DFT results

Within DFT (r2SCAN), Y3PON4 (space group I4/mcm) is found to have a volume of the conventional unit cell (36 atoms) of 428.0 Å³.

Within DFT (PBE), Sn4CdSSe4 (space group Imm2, orthorhombic) is found to have a unit cell volume (20 atoms) of 556.2 Å³.

AgPd (space group C2/m, monoclinic) was studied in DFT (PBEsol), where its unit cell volume (8 atoms) equals 124.1 Å³.

Within DFT (r2SCAN), SnAlZn4La6 (space group I4/mmm, tetragonal) is found to have a unit cell volume (Z = 2) of 658.5 Å³.

Within r2SCAN+U+rVV10, CrICl (space group Cm, monoclinic) is found to have a volume of the conventional unit cell (6 atoms) of 170.3 Å³.

GaTi3B (space group Cmcm, orthorhombic) was studied in DFT (PBEsol), where its cell volume V equals 287.9 Å³ and its number of formula units Z equals 4.

AgMg2BaSi (space group I4mm, tetragonal) was studied in hybrid DFT (HSE06), where its volume of the conventional unit cell equals 254.1 Å³ and its number of formula units Z equals 2.

Within DFT (r2SCAN), Al3V12C8 (space group P63/mcm, hexagonal) is found to have a volume of the unit cell (Z = 2) of 495.9 Å³.

VTl3Se4 (space group I-43m, cubic) was studied in r2SCAN+SOC, where its unit-cell volume equals 475.2 Å³ and its number of atoms in the cell equals 16.

Within hybrid DFT (HSE06), Mo2Co2Si3Ge (space group P4mm, tetragonal) is found to have a unit-cell volume of 98.73 Å³ and a number of formula units Z of 1.

Within PET-OMAD-S (machine-learned potential), RhMo3 (space group Pm-3n, cubic) is found to have a unit-cell volume of 119.4 Å³ and a number of formula units Z of 2.

Within SevenNet-l3i5 (machine-learned potential), CsVBr3 (space group P63/mmc) (remark: not the ground state) is found to have a cell volume of 343.2 Å³ and a number of formula units Z of 2.

V2SiN2S2 (space group P-6m2, hexagonal) was studied in PET-MAD-S 1.6 (machine-learned potential), where its volume of the conventional unit cell (Z = 1) equals 80.36 Å³.

Within MACE-MPA-0 (machine-learned potential), RuCoNiSi2 (space group Pmma, orthorhombic) is found to have a volume of the unit cell (10 atoms) of 125.9 Å³.

Ni4MgDy (space group F-43m, cubic) was studied in DFT (r2SCAN), where its volume of the unit cell (Z = 4) equals 332.2 Å³.

CuCo (space group P-6m2, hexagonal) was studied in MEAM (force field), where its unit cell volume equals 23.22 Å³ and its number of atoms in the cell equals 2.

Within DFT (PBE), Cr4Zr3Tb6C (space group P63/mmc, hexagonal) is found to have a conventional cell volume of 623.8 Å³ and a number of atoms in the cell of 28.

Within DFT (PBEsol), Hf4Ag3PdCu4 (space group Cmmm) is found to have a unit cell volume (48 atoms) of 774.5 Å³.

NbNi2 (space group Immm) was studied in PET-OMat-S (machine-learned potential), where its volume of the conventional unit cell (6 atoms) equals 78.98 Å³.

wurtzite aluminum antimonide was studied in optB88-vdW, where its volume of the conventional unit cell equals 120.9 Å³, its number of atoms in the cell equals 4 and its volume per atom equals 30.22 Å³.

Zn5Cs2As4 (space group Cmcm, orthorhombic) was studied in DFT (r2SCAN), where its volume of the unit cell equals 1019 Å³ and its number of formula units Z equals 4.

Within DFT (PBEsol), Zn2Ca2Sb2O (space group P63/mmc, hexagonal) is found to have a volume of the unit cell of 304.6 Å³, a number of atoms in the cell of 14 and a volume per atom of 21.76 Å³.

Within rev-vdW-DF2, SnGeS2Se2 (space group P1, triclinic) is found to have a cell volume V (6 atoms) of 137.9 Å³.

Ag2Te2Se (space group C2/m, monoclinic) was studied in DFT (PBEsol), where its unit-cell volume (10 atoms) equals 251.2 Å³.

ScSbTe (space group P4/nmm, tetragonal) was studied in vdW-DF-cx, where its unit cell volume equals 156.9 Å³ and its number of atoms in the cell equals 6.

romarchite (tin monoxide) was studied in DFT (r2SCAN), where its volume of the unit cell equals 71.60 Å³ and its number of formula units Z equals 2.

Zn2Ca (space group Imma, orthorhombic) was studied in DFT (PBEsol), where its conventional cell volume (12 atoms) equals 240.8 Å³ and its volume per atom equals 20.07 Å³.

orthorhombic ruthenium sesquisilicide was studied in revTPSS, where its cell volume V (Z = 8) equals 542.4 Å³.

Within r2SCAN+rVV10, InBaSiH (space group R-3m, rhombohedral) is found to have a unit-cell volume (hexagonal axes, 24 atoms) of 597.6 Å³.

Within hybrid DFT (HSE06), MoV3C4 (space group Pmm2) is found to have a conventional cell volume (Z = 1) of 91.53 Å³.

GaMgP (space group P4/nmm, tetragonal) was studied in SevenNet-l3i5 (machine-learned potential), where its unit-cell volume equals 116.1 Å³ and its number of atoms in the cell equals 6.

Within r2SCAN+SOC, CrB-type IrTh is found to have a unit cell volume (Z = 4) of 186.8 Å³ and a volume per atom of 23.35 Å³.